{"formula": "Na3Mn3USe8", "sg": "R-3m", "xc": "r2SCAN", "energy above hull (E_hull) [meV per atom]": 34, "cohesive energy (E_coh) [eV/atom]": 3.71, "total density of states (TDOS) at EF [per eV per atom]": 0.38, "bare electronic specific heat coefficient γ [mJ/(mol K²)]": 13.3, "ρ [g cm⁻³]": 5.15, "energy of formation including the spin-orbit interaction [eV/atom]": -1.127}